DFT results

RhPb in contact with SiGe(100); r2SCAN with HSE06 band edges (remark: this method failed its lab check); n-type barrier height: 0.80 eV; p-type barrier height: 0.24 eV